First-principles data

r²SCAN+D3(BJ) run on cubic C4H6AuF6N2P in Pa-3, +2% strain applied along the [110] axis finished: stress along the uniaxial loading direction (positive for tension) = 0.249 GPa